Simulation summary

Compound & Symmetry & Case & Theory & Remark & Result \\
\hline
SrMgP3O2N5 & P21/c & S on N's site, site 4e at 0.01 0.7 0.8, in the growth that favours it most & r2SCAN with HSE06 band edges & - & formation energy with Fermi level at valence band top (charge +1) 0.13 eV; formation energy with Fermi level at valence band top (charge 0) 4.17 eV; formation energy with Fermi level at valence band top (charge -1) 7.86 eV \\
Cu2CdGeSe2S2 & Fmm2, No. 42 & Li_Cd, at the chemical potential limit most favorable to the defect & r2SCAN with HSE06 band edges & - & formation energy with Fermi level at valence band top (charge 0) 0.65 eV; formation energy with Fermi level at valence band top (charge -1) 0.70 eV \\
CaMg3SiN4 & I41/a & C on N's site, site 16f at 0.05 0.43 0.7, in the growth that favours it most & r2SCAN with HSE06 band edges & - & formation energy with Fermi level at valence band top (charge +1) 0.81 eV; formation energy with Fermi level at valence band top (charge 0) 1.76 eV; formation energy with Fermi level at valence band top (charge -1) 3.42 eV \\
ordered Hg0.5Cd0.5S & Pmn2_1, No. 31 & Fe_Cd, at the chemical potential limit most favorable to the defect & r2SCAN+rVV10 with HSE06 band edges & - & formation energy with Fermi level at valence band top (charge +1) -0.54 eV; formation energy with Fermi level at valence band top (charge 0) 0.39 eV; formation energy with Fermi level at valence band top (charge -1) 2.61 eV \\
SrCaO2 & I41/amd & F on O's site, in the growth that favours it most & r2SCAN with HSE06 band edges & further charges may be stable & formation energy with Fermi level at valence band top (charge +1) -3.51 eV; formation energy with Fermi level at valence band top (charge 0) 1.49 eV \\
AgMg2InTe4 & I-42m & Al on Mg's site, in the growth that favours it most & r2SCAN+rVV10 with HSE06 band edges & further charges may be stable & formation energy with Fermi level at valence band top (charge +1) -0.81 eV; formation energy with Fermi level at valence band top (charge -1) 3.23 eV \\
ordered Ga0.5Al0.5F3 & R-3, No. 148 & Mg_Al, at the chemical potential limit most favorable to the defect & r2SCAN with HSE06 band edges & further charges may be stable & formation energy with Fermi level at valence band top (charge 0) 1.17 eV; formation energy with Fermi level at valence band top (charge -1) 4.25 eV \\
NaBa4Sb3O12 & Im-3m, No. 229 & K_Ba, at the chemical potential limit most favorable to the defect & r2SCAN with HSE06 band edges & further charges may be stable & formation energy with Fermi level at valence band top (charge +1) 2.33 eV; formation energy with Fermi level at valence band top (charge 0) 1.72 eV; formation energy with Fermi level at valence band top (charge -1) 2.43 eV \\
Ba2Hf3O8 & C2/m, No. 12 & v_O, 8j position, fractional coordinates 0.09, 0.22, 0.89, at the defect's most favourable allowed chemical potentials & r2SCAN with HSE06 band edges & - & formation energy with Fermi level at valence band top (charge +2) -6.50 eV; formation energy with Fermi level at valence band top (charge +1) -3.13 eV; formation energy with Fermi level at valence band top (charge 0) 1.29 eV; formation energy with Fermi level at valence band top (charge -1) 6.71 eV; formation energy with Fermi level at valence band top (charge -2) 12.47 eV \\
Sr3Sc2O6 & I4/mmm & interstitial H, in the growth that favours it most & r2SCAN with HSE06 band edges & - & formation energy with Fermi level at valence band top (charge +1) -1.20 eV; formation energy with Fermi level at valence band top (charge -1) 3.31 eV \\
LaCuS2 & P2_1/c, No. 14 & Cl_S, 4e site at (0.42, 0.12, 0.72), most favorable growth conditions for the defect & r2SCAN with HSE06 band edges & further charges may be stable & formation energy with Fermi level at valence band top (charge +1) -0.24 eV; formation energy with Fermi level at valence band top (charge -1) 3.93 eV \\
LaCuHf2N4 & Cmcm, No. 63 & Mg_La, in equilibrium with the host's decomposition products & r2SCAN with HSE06 band edges & further charges may be stable & formation energy with Fermi level at valence band top (charge 0) 2.65 eV; formation energy with Fermi level at valence band top (charge -1) 2.73 eV \\